DFT results

r2SCAN meta-GGA run on LaYZn2As2O2 [P4mm] finished: refractive index for light polarized perpendicular to the c axis = 3.124, n (E ∥ c) = 2.689
r2SCAN meta-GGA run on Ba3CaTiWO9 [P63mc] finished: refractive index for light polarized perpendicular to the c axis = 2.020, n (E ∥ c) = 1.997
r2SCAN and r2SCAN+rVV10 run on ZrSnSe4 [Imm2] finished: refractive index for light polarized along the a axis = 3.205, refractive index for light polarized along the b axis = 3.399, n (E ∥ c) = 2.717
r2SCAN and r2SCAN+rVV10 run on KYGeS4 [P2_1] finished: RI for light linearly polarised in the direction θ = 3° (from z), φ = 0° (from x) = 1.950, refractive index for light polarized along the b axis = 2.190, RI for light linearly polarised in the direction θ = 87° (from z), φ = 180° (from x) = 2.240
r2SCAN meta-GGA run on Sm3WO6(BO3) [P63] finished: refractive index for light polarized perpendicular to the c axis = 2.029, n (E ∥ c) = 2.052
r2SCAN meta-GGA run on La3YSc4O12 [Pm] finished: refractive index for light polarized along the b axis = 2.111, RI for light linearly polarised in the direction θ = 19° (from z), φ = 180° (from x) = 2.139, RI for light linearly polarised in the direction θ = 71° (from z), φ = 0° (from x) = 2.156
r2SCAN meta-GGA run on WMoO6 [R3m] finished: refractive index for light polarized perpendicular to the c axis = 2.342, n (E ∥ c) = 2.129
r2SCAN meta-GGA run on Li2CaSiO4 [I-42m] finished: refractive index for light polarized perpendicular to the c axis = 1.696, n (E ∥ c) = 1.717
r2SCAN meta-GGA run on SrLa2ZrO6 [R3] finished: refractive index for light polarized perpendicular to the c axis = 2.039, n (E ∥ c) = 1.981
r2SCAN and r2SCAN+rVV10 run on ScInTe3 [Cmc2_1] finished: refractive index for light polarized along the a axis = 3.184, refractive index for light polarized along the b axis = 2.746, n (E ∥ c) = 3.364
r2SCAN meta-GGA run on Ga2Te2Se [Cc] finished: RI for light linearly polarised in the direction θ = 68° (from z), φ = 0° (from x) = 2.793, refractive index for light polarized along the b axis = 2.866, RI for light linearly polarised in the direction θ = 22° (from z), φ = 180° (from x) = 2.922
r2SCAN meta-GGA run on Ba2WMoO8 [I-4] finished: refractive index for light polarized perpendicular to the c axis = 1.823, n (E ∥ c) = 1.820
r2SCAN meta-GGA run on SrCaSn2O6 [Pmn2_1] finished: refractive index for light polarized along the a axis = 1.987, refractive index for light polarized along the b axis = 1.994, n (E ∥ c) = 1.994
r2SCAN meta-GGA run on Al4CON2 [I-42m] finished: refractive index for light polarized perpendicular to the c axis = 2.155, n (E ∥ c) = 2.140
r2SCAN meta-GGA run on Sr2SnSeS3 [Ama2] finished: refractive index for light polarized along the a axis = 2.209, refractive index for light polarized along the b axis = 2.237, n (E ∥ c) = 2.260
r2SCAN and r2SCAN+rVV10 run on Cu2GaAlTe4 [I-4] finished: refractive index for light polarized perpendicular to the c axis = 3.163, n (E ∥ c) = 3.160
r2SCAN meta-GGA run on Ca2GaAlO5 [Ima2] finished: refractive index for light polarized along the a axis = 1.884, refractive index for light polarized along the b axis = 1.829, n (E ∥ c) = 1.834
r2SCAN meta-GGA run on SrCaSeS [R3m] finished: refractive index for light polarized perpendicular to the c axis = 2.169, n (E ∥ c) = 2.167
r2SCAN meta-GGA run on Cu2SiS3 [Cmc2_1] finished: refractive index for light polarized along the a axis = 2.775, refractive index for light polarized along the b axis = 2.735, n (E ∥ c) = 2.889
r2SCAN meta-GGA run on Ba3Si6O9N4 [P3] finished: refractive index for light polarized perpendicular to the c axis = 1.774, n (E ∥ c) = 1.754
r2SCAN meta-GGA run on HgZnS2 [P-4m2] finished: refractive index for light polarized perpendicular to the c axis = 2.661, n (E ∥ c) = 2.667
r2SCAN and r2SCAN+rVV10 run on ScAlSe3 [Ama2] finished: refractive index for light polarized along the a axis = 2.573, refractive index for light polarized along the b axis = 2.144, n (E ∥ c) = 2.563
r2SCAN and r2SCAN+rVV10 run on Al2SbP [I-42d] finished: refractive index for light polarized perpendicular to the c axis = 3.009, n (E ∥ c) = 3.006
r2SCAN meta-GGA run on russellite Bi2WO6 finished: refractive index for light polarized along the a axis = 2.394, refractive index for light polarized along the b axis = 2.401, n (E ∥ c) = 2.355
r2SCAN meta-GGA run on SnGe2Si [I-42d] finished: refractive index for light polarized perpendicular to the c axis = 4.034, n (E ∥ c) = 3.997
r2SCAN meta-GGA run on Pr3Si2O7Cl3 [P2_1] finished: refractive index for light polarized along the b axis = 1.873